IOCl (P2_1/c, #14) was studied in HSE06 hybrid DFT, where its calculated min. direct gap equals 2.69 eV, its calculated band-gap energy (incl. SOC) equals 2.30 eV and its calculated SOC-corrected minimum direct gap equals 2.62 eV.